Computed values

| Formula | Space group | Case | experiment | Theory | Result |
|---|---|---|---|---|---|
| Ir₂BeB₂ (iridium beryllium boride) | I4/mmm, #139 | - | - | r2SCAN+rVV10 | D_calc 12.74 g/cm^3; energy relative to the most stable decomposition products 315 meV atom⁻¹; E_coh per atom 6.47 eV/atom; N(EF) 0.07 per eV per atom |
| Na₃Li₂Bi₄ intermetallic | I4/mmm, #139 | - | - | DFT-PBE | D_calc 6.40 g/cm^3; energy relative to the most stable decomposition products 10 meV atom⁻¹; E_coh per atom 2.20 eV/atom; N(EF) 0.28 per eV per atom |
| FeAlF6 | R-3 | - | - | r2SCAN+U | D_calc 3.51 g/cm^3; energy relative to the most stable decomposition products 13 meV atom⁻¹ |
| K₂LiFeCl₆ (potassium lithium iron chloride) | Fm3̄m, #225 | - | - | r2SCAN+U | D_calc 2.46 g/cm^3 |
| K₃Mo₂Br₃Cl₆ | P1, #1 | - | - | r2SCAN+U+rVV10 | D_calc 3.21 g/cm^3; energy relative to the most stable decomposition products 38 meV atom⁻¹ |
| ThCr₂Si₂ (thorium chromium silicide) | I4/mmm, #139 | - | density = 7.53 g/cm³ (ThCr2Si2 type, X-ray density, X-ray diffraction) | DFT-PBE | D_calc 7.47 g/cm^3; energy relative to the most stable decomposition products 20 meV atom⁻¹; E_coh per atom 5.20 eV/atom; N(EF) 0.64 per eV per atom |
| TlWF₇ (thallium tungsten fluoride) | R3, #146 | - | - | DFT (r2SCAN) | D_calc 5.72 g/cm^3; energy relative to the most stable decomposition products 27 meV atom⁻¹; E_coh per atom 4.50 eV/atom |
| ScIrInAl₄ intermetallic | P4/mmm, #123 | - | - | DFT (r2SCAN) | D_calc 6.11 g/cm^3; E_coh per atom 4.64 eV/atom; N(EF) 0.26 per eV per atom |
| CsCo₂TaSe₆ (cesium cobalt tantalum selenide) | Cm, #8 | NM calculation | - | DFT (r2SCAN) | D_calc 5.39 g/cm^3; E_coh per atom 4.06 eV/atom |
| MnAlF₅ (manganese aluminum fluoride) | Cmcm, #63 | - | MnAlF5 (Ama2): density = 3.52 g/cm³ (pycnometry) | r2SCAN+U | D_calc 3.48 g/cm^3; energy relative to the most stable decomposition products 12 meV atom⁻¹ |
| C₄H₈S₂ | P1̄, #2 | - | - | r2SCAN+rVV10 | D_calc 1.45 g/cm^3; energy relative to the most stable decomposition products 78 meV atom⁻¹; E_coh per atom 4.08 eV/atom |
| Fe4(OH)F7 | P1 | - | - | r2SCAN+U | D_calc 4.49 g/cm^3; energy relative to the most stable decomposition products 28 meV atom⁻¹ |
| C3Se2Cl4 | P21/m | - | - | r2SCAN+D4 | D_calc 2.87 g/cm^3; energy relative to the most stable decomposition products 258 meV atom⁻¹ |
| Sr₇Tl₆Br₂ (strontium thallium bromide) | I4/mmm, #139 | - | - | DFT (r2SCAN) | D_calc 6.72 g/cm^3; energy relative to the most stable decomposition products 42 meV atom⁻¹; E_coh per atom 2.70 eV/atom; N(EF) 0.37 per eV per atom |
| EuB₄O₆F₂ | P3̄, #147 | - | - | DFT (r2SCAN) | D_calc 4.07 g/cm^3; energy relative to the most stable decomposition products 77 meV atom⁻¹; E_coh per atom 6.33 eV/atom |
| TlHgF₂ (thallium mercury fluoride) | P4/nmm, #129 | - | - | r2SCAN+rVV10 | D_calc 9.69 g/cm^3; energy relative to the most stable decomposition products 7 meV atom⁻¹; E_coh per atom 2.84 eV/atom |
| Na₅AgSb₂S₆ | Pm, #6 | - | - | DFT (r2SCAN) | D_calc 3.15 g/cm^3; E_coh per atom 3.10 eV/atom |
| Li₅Sn intermetallic | Cmcm, #63 | - | - | DFT (r2SCAN) | D_calc 2.37 g/cm^3; E_coh per atom 2.18 eV/atom; N(EF) 0.33 per eV per atom |
| VN (vanadium mononitride) | P6₃/mmc, #194 | - | VN (Fm-3m): density = 6.1 g/cm³ (given as specific gravity), cohesive energy = 293 kcal/mol | DFT (r2SCAN) | D_calc 6.37 g/cm^3; energy relative to the most stable decomposition products 40 meV atom⁻¹; E_coh per atom 6.04 eV/atom; N(EF) 0.24 per eV per atom |
| GeC₄F₂ | C2/m, #12 | NM calculation | - | r2SCAN+rVV10 | D_calc 2.60 g/cm^3; E_coh per atom 6.12 eV/atom; N(EF) 0.005 per eV per atom |
| NpVB₄ (neptunium vanadium boride) | Cmmm, #65 | - | - | DFT (r2SCAN) | D_calc 9.04 g/cm^3; energy relative to the most stable decomposition products 13 meV atom⁻¹; E_coh per atom 6.32 eV/atom; N(EF) 0.37 per eV per atom |
| Gd₂YAl₃WO₁₂ | P1, #1 | - | - | r2SCAN+U | D_calc 6.84 g/cm^3 |
| BaRh₃Pb₂ intermetallic | Pmmn, #59 | - | - | DFT (r2SCAN) | D_calc 10.69 g/cm^3; energy relative to the most stable decomposition products 28 meV atom⁻¹; E_coh per atom 4.32 eV/atom; N(EF) 0.47 per eV per atom |
| K₄Fe₁₃O₂₁ (potassium iron oxide) | C2/m, #12 | - | - | r2SCAN+U | D_calc 4.22 g/cm^3 |
| CdBeSSe | P3m1, #156 | - | - | DFT-PBEsol | D_calc 4.675 g/cm^3; ⟨dNN⟩ 2.233 Å; a-axis length 3.842 Å; lattice parameter c 6.458 Å; average nearest-neighbor distance at the 4-coordinate Be site 2.258 Å |
| Zr3Al4C6 | R-3m | - | - | DFT (r2SCAN) | D_calc 4.76 g/cm^3; energy relative to the most stable decomposition products 33 meV atom⁻¹; E_coh per atom 6.52 eV/atom; N(EF) 0.15 per eV per atom |
| Ba₃ZnAl₂Si₃ (barium zinc aluminum silicide) | P6̄2m, #189 | - | - | DFT (r2SCAN) | D_calc 4.12 g/cm^3; energy relative to the most stable decomposition products -5 meV atom⁻¹; E_coh per atom 3.67 eV/atom; N(EF) 0.42 per eV per atom |
| KLa₂CuTeS₃ | Cmcm, #63 | - | - | DFT-PBEsol | D_calc 4.56 g/cm^3 |
| Rb₂SnO₃ (rubidium stannate) | Cmc2₁, #36 | - | - | DFT-PBE | D_calc 4.66 g/cm^3; energy relative to the most stable decomposition products -41 meV atom⁻¹; E_coh per atom 3.91 eV/atom |
| Zr2Tc | I4/mmm | - | - | DFT-PBEsol | D_calc 8.27 g/cm^3; N(EF) 1.11 per eV per atom |
| ordered LiMg₀.₇₅Hg₀.₂₅ | R3m, #160 | - | - | DFT (r2SCAN) | D_calc 3.28 g/cm^3; energy relative to the most stable decomposition products 22 meV atom⁻¹; E_coh per atom 1.64 eV/atom; N(EF) 0.34 per eV per atom |
| Na₂AuH₃ (sodium gold hydride) | I4̄m2, #119 | - | - | DFT (r2SCAN) | D_calc 4.81 g/cm^3; E_coh per atom 2.32 eV/atom |